First-principles data

Calculations on triclinic SnPbGe$_2$Si$_8$ (P1, #1) with DFT-LDA yield a conventional cell volume of 263.9 Å³ and a number of formula units Z of 1. Calculations on monoclinic lead metaniobate (C2/c, #15) with r²SCAN+rVV10 yield a conventional cell volume of 468.0 Å³ and a number of formula units Z of 4. With r2SCAN meta-GGA, we obtain for orthorhombic Os$_2$Be intermetallic (Pnma, #62) a conventional cell volume (Z = 4) of 145.1 Å³. With r2SCAN meta-GGA, we obtain for tetragonal TiTaRhPt intermetallic (I-4m2, #119) a conventional cell volume (8 atoms) of 124.1 Å³. With PET-OMat-S (machine-learned potential), we obtain for rhombohedral Ir$_4$Ni intermetallic (R-3m, #166) a conventional cell volume (hexagonal axes, 15 atoms) of 208.4 Å³. With r2SCAN meta-GGA, we obtain for Al4GeC2 (R-3m) a conventional cell volume (hexagonal axes) of 299.9 Å³, a number of atoms in the cell of 21 and a volume per atom of 14.28 Å³. With DFT (PBEsol), we obtain for rhombohedral Sb$_4$GaPAs$_4$ (R3m, #160) a conventional cell volume (hexagonal axes) of 893.5 Å³ and a number of formula units Z of 3. With r2SCAN meta-GGA, we obtain for LuBiMg2O6 (R3) a conventional cell volume (hexagonal axes) of 362.1 Å³ and a number of formula units Z of 3. With PET-MAD-S 1.6 (machine-learned potential), we obtain for trigonal sodium calcium lanthanum chloride NaCaLaCl$_6$ (P3, #143) a conventional cell volume of 214.1 Å³ and a number of atoms in the cell of 9. Calculations on monoclinic GeCO$_4$ (Cc, #9) with DFT (PBE) yield a conventional cell volume (24 atoms) of 305.5 Å³. Calculations on tetragonal LaAsSb (P4/nmm, #129) with DFT (PBEsol) yield a conventional cell volume of 158.0 Å³ and a number of formula units Z of 2. With LAK, we obtain for tetragonal SrMg$_3$SiN$_4$ (I4$_1$/a, #88) a conventional cell volume of 1807 Å³ and a number of formula units Z of 16. With SevenNet-0 (machine-learned potential), we obtain for orthorhombic WSiC$_2$ (Pmc2$_1$, #26) a conventional cell volume of 87.40 Å³ and a number of formula units Z of 2. With r²SCAN+rVV10, we obtain for monoclinic Tl$_4$GeS$_4$ (Cc, #9) a conventional cell volume of 982.8 Å³ and a number of atoms in the cell of 36. With DFT-LDA, we obtain for trigonal potassium sodium copper selenide KNaCu$_2$Se$_2$ (P-3m1, #164) a conventional cell volume of 123.4 Å³ and a number of atoms in the cell of 6. Calculations on monoclinic ZrTi$_3$Si$_2$Ge$_2$ (Pm, #6) with r²SCAN+D3(BJ) yield a conventional cell volume of 126.5 Å³ and a number of formula units Z of 1. With vdW-DF-cx, we obtain for ZrNCl (R-3m) a conventional cell volume (hexagonal axes) of 312.2 Å³ and a number of formula units Z of 6. Calculations on orthorhombic Pb$_2$PTaO$_6$ (Amm2, #38) with MACE-MPA-0 (machine-learned potential) yield a conventional cell volume of 306.1 Å³, a number of formula units Z of 2 and a volume per atom of 15.30 Å³. With r2SCAN meta-GGA, we obtain for metanatrolite (Na2Al2Si3O10) (C2) a conventional cell volume (68 atoms) of 848.6 Å³. With r2SCAN meta-GGA, we obtain for BaSr3In4P4 (I4mm) a conventional cell volume of 723.5 Å³ and a number of formula units Z of 2. Calculations on HfTaNbC2 (C2) with DFT (PBEsol) yield a conventional cell volume (Z = 2) of 135.2 Å³. With PET-OMat-S (machine-learned potential), we obtain for SC16 aluminum arsenide a conventional cell volume (Z = 8) of 346.2 Å³. Calculations on orthorhombic PtCu intermetallic (Pmmn, #59) with PET-OMat-S (machine-learned potential) yield a conventional cell volume (Z = 2) of 56.13 Å³. With B3LYP, we obtain for InAlP2 (I-42d) a conventional cell volume (16 atoms) of 377.8 Å³ and a volume per atom of 23.61 Å³.